When LaPd2P2 (I4/mmm) is calculated with r²SCAN, the ΔE_f is -1.09 eV per atom.
We ran GGA-PBEsol on HfZrTa₂Ge₂ (I4mm, no. 107) and found that its ΔE_f is -0.67 eV per atom.
When AgAm5S8 (I-4) is calculated with r²SCAN, the ΔE_f is -1.78 eV per atom.
When Mg₅S₂SeTe₂ (Cm, no. 8) is calculated with PBEsol+D3(BJ), the ΔE_f is -1.12 eV per atom.
When HfAuCd₂ (F4̄3m, no. 216) is calculated with r²SCAN, the ΔE_f is -0.17 eV per atom.
When ZrRhGa₄ (Cmcm, no. 63) is calculated with r²SCAN, the ΔE_f is -0.53 eV per atom.
We ran r²SCAN on cesium hexachlorotechnetate (Fm3̄m, no. 225) and found that its ΔE_f is -1.73 eV per atom.
When PtCu2Al (Pmm2) is calculated with GGA-PBEsol, the ΔE_f is -0.44 eV per atom.
When MgScRhPt (P-42m) is calculated with SG4, the ΔE_f is -0.88 eV per atom.
When LiNiPaSe₃ (P2₁/m, no. 11) is calculated with r²SCAN, the ΔE_f is -1.24 eV per atom.
When YAg₄Al (F4̄3m, no. 216) is calculated with DFT-LDA (remark: doubtful: it includes the strain energy of another functional's geometry), the ΔE_f is -0.19 eV per atom.
When Ti₂Co₃Pt₃ (Pmmm, no. 47) is calculated with r²SCAN, the ΔE_f is -0.63 eV per atom.
When half-Heusler TiNiSn (F-43m) is calculated with HSEsol, the ΔE_f is -0.64 eV per atom.
When Cu₃TaSe₂Te₂ (Cmm2, no. 35) is calculated with DFT-LDA, the ΔE_f is -0.33 eV per atom.
We ran r²SCAN on ScAg₂Si₂ (I4/mmm, no. 139) and found that its ΔE_f is -0.26 eV per atom.
We ran r²SCAN on TiCrC2 (R-3m) and found that its ΔE_f is -0.43 eV per atom.